Crystal; Space group; Theory; Result
NpAgLiCl6; #163; r²SCAN+rVV10; "energy above the convex hull 0.0 meV atom⁻¹; cohesive energy 3.81 eV per atom; crystallographic density Dx 4.27 g/cm³; formation enthalpy with spin-orbit coupling -1.848 eV per atom"
ReK2Br4Cl2; #12; r²SCAN+rVV10; "energy above the convex hull 1 meV atom⁻¹; cohesive energy 3.37 eV per atom; crystallographic density Dx 4.22 g/cm³; formation enthalpy with spin-orbit coupling -1.320 eV per atom"
TlLiI4; #82; r²SCAN+rVV10; "energy above the convex hull 49 meV atom⁻¹; cohesive energy 2.29 eV per atom; crystallographic density Dx 4.99 g/cm³; formation enthalpy with spin-orbit coupling -0.655 eV per atom"
Ag3InTiSe4; P-43m; r²SCAN+rVV10; "energy above the convex hull 162 meV atom⁻¹; cohesive energy 3.59 eV per atom; crystallographic density Dx 5.35 g/cm³"
Li2CaTa2O7; Cmcm; r2SCAN meta-GGA; "energy above the convex hull 6 meV atom⁻¹; cohesive energy 6.46 eV per atom; crystallographic density Dx 6.37 g/cm³; formation enthalpy with spin-orbit coupling -3.038 eV per atom"
MnLiRbI4; #82; r²SCAN+U+rVV10; "energy above the convex hull 57 meV atom⁻¹; crystallographic density Dx 3.79 g/cm³; formation enthalpy with spin-orbit coupling -1.176 eV per atom"
CuLa2TlS4; #63; r²SCAN+rVV10; "energy above the convex hull 25 meV atom⁻¹; cohesive energy 5.11 eV per atom; crystallographic density Dx 5.47 g/cm³; formation enthalpy with spin-orbit coupling -1.686 eV per atom"
TiNa2SiS5; #36; r2SCAN meta-GGA; "energy above the convex hull 41 meV atom⁻¹; cohesive energy 4.17 eV per atom; crystallographic density Dx 2.49 g/cm³"
caesium hexatantalate; #87; r2SCAN meta-GGA; "energy above the convex hull 0.0 meV atom⁻¹; cohesive energy 6.02 eV per atom; crystallographic density Dx 5.87 g/cm³; formation enthalpy with spin-orbit coupling -2.768 eV per atom"
rubidium gallium tetrachloride; #62; r²SCAN+rVV10; "energy above the convex hull 0.0 meV atom⁻¹; cohesive energy 3.32 eV per atom; crystallographic density Dx 2.79 g/cm³"
TlF4; #12; r²SCAN+rVV10; "energy above the convex hull 127 meV atom⁻¹; cohesive energy 2.72 eV per atom; crystallographic density Dx 6.04 g/cm³; formation enthalpy with spin-orbit coupling -1.517 eV per atom"
CsLaTeBr2; Cmcm; r²SCAN+rVV10; "energy above the convex hull 87 meV atom⁻¹; cohesive energy 4.09 eV per atom; crystallographic density Dx 4.47 g/cm³; formation enthalpy with spin-orbit coupling -1.996 eV per atom"
PaK2Br6; #14; r²SCAN+rVV10; "energy above the convex hull 0.0 meV atom⁻¹; cohesive energy 3.83 eV per atom; crystallographic density Dx 4.17 g/cm³; formation enthalpy with spin-orbit coupling -1.870 eV per atom"
SbAsF8; #11; r²SCAN+rVV10; "energy above the convex hull 0.0 meV atom⁻¹; cohesive energy 3.69 eV per atom; crystallographic density Dx 3.91 g/cm³; formation enthalpy with spin-orbit coupling -2.386 eV per atom"
VTlNa2Br6; #1; r²SCAN+U+rVV10; "energy above the convex hull 55 meV atom⁻¹; crystallographic density Dx 4.35 g/cm³; formation enthalpy with spin-orbit coupling -1.260 eV per atom"
Nb2AgPS10; #15; r²SCAN+rVV10; "energy above the convex hull 0.0 meV atom⁻¹; cohesive energy 4.31 eV per atom; crystallographic density Dx 3.56 g/cm³"
Cs2ThF6; Immm; r2SCAN meta-GGA; "energy above the convex hull 18 meV atom⁻¹; cohesive energy 5.25 eV per atom; crystallographic density Dx 5.18 g/cm³; formation enthalpy with spin-orbit coupling -3.848 eV per atom"
Cs3CoI5; Pnma; r²SCAN+U+rVV10; "energy above the convex hull 0.0 meV atom⁻¹; crystallographic density Dx 4.37 g/cm³; formation enthalpy with spin-orbit coupling -1.313 eV per atom"
RbK2GdTa2O8; P-3m1; r2SCAN meta-GGA; "energy above the convex hull 47 meV atom⁻¹; cohesive energy 6.10 eV per atom; crystallographic density Dx 5.29 g/cm³; formation enthalpy with spin-orbit coupling -2.880 eV per atom"
La2ZnPtO6; P21/c; r2SCAN meta-GGA; "energy above the convex hull 0.0 meV atom⁻¹; cohesive energy 5.66 eV per atom; crystallographic density Dx 8.34 g/cm³; formation enthalpy with spin-orbit coupling -2.468 eV per atom"
NpBa2Cs3Se6; #12; r²SCAN+rVV10; "energy above the convex hull 22 meV atom⁻¹; cohesive energy 4.10 eV per atom; crystallographic density Dx 5.14 g/cm³; formation enthalpy with spin-orbit coupling -1.774 eV per atom"
V2Ti2O7; #1; r²SCAN+U; "energy above the convex hull 86 meV atom⁻¹; crystallographic density Dx 3.86 g/cm³"
PbSr3Cl8; #139; r²SCAN+rVV10; "energy above the convex hull 14 meV atom⁻¹; cohesive energy 4.17 eV per atom; crystallographic density Dx 3.73 g/cm³; formation enthalpy with spin-orbit coupling -2.523 eV per atom"
ordered MnBr1.5Cl0.5; #12; r²SCAN+U+rVV10; "energy above the convex hull 4 meV atom⁻¹; crystallographic density Dx 4.08 g/cm³"